* TlPbTe2Cl2 (Cmcm, No. 63): r2SCAN+rVV10, from the optical spectrum Drude plasma frequency 5.22 eV